Computed values

compound & symmetry & functional & result \\
\hline
BaNi3V2O8(OH)2 & R-3m & r2SCAN+U shifted to the HSE06 gap & ordinary-ray index of refraction at a wavelength of 589 nm 2.05; refractive index along the c axis at 589 nm 2.09 \\
CaO₆PbTi₂ & #38 & r2SCAN shifted to the HSE06 gap & refractive index along the a axis at 589 nm 2.27; index of refraction along b at a wavelength of 589 nm 2.28; refractive index along the c axis at 589 nm 2.28 \\
Ba2TiTe4 & P21/m & r2SCAN+rVV10 shifted to the HSE06 gap & refractive index n for 589 nm light polarised at 44° to the c axis 3.30; RI at 589 nm (vibration direction 25° from a) 3.51; index of refraction along b at a wavelength of 589 nm 3.83 \\
Ca₂Se₄Sn & #65 & r2SCAN+rVV10 shifted to the HSE06 gap & refractive index along the a axis at 589 nm 2.61; index of refraction along b at a wavelength of 589 nm 2.64; refractive index along the c axis at 589 nm 2.81 \\